Computed values

- AuHf₆Pd₂W₃ (No. 65): DFT-PBEsol volume 18 Å^3/atom